First-principles data

## rhombohedral InGa4P2As3 (#160)
DFT (r2SCAN) results
volume of the unit cell (hexagonal axes): 684.9 Å³
number of atoms in the cell: 30
volume per atom: 22.83 Å³